First-principles data

- molybdenum nitride Mo2N3 in #164: r2SCAN+rVV10 unit cell volume (5 atoms) 48.10 Å³